DFT results

According to SevenNet-0 (machine-learned potential), Lu2Zr2O7 pyrochlore has a volume of the unit cell of 1144 Å³, a number of formula units Z of 8 and a volume per atom of 13.00 Å³.

At the HSE06 level, Na3As-type K3As (P63/mmc) shows a volume of the unit cell (8 atoms) of 301.0 Å³.

At the EAM (force field) level, Ag5CuAu (P2/m) shows a volume of the unit cell of 229.3 Å³ and a number of formula units Z of 2.

According to PET-MAD-S 1.6 (machine-learned potential), TiNbO4 (Cmmm) has a volume of the unit cell (12 atoms) of 133.2 Å³.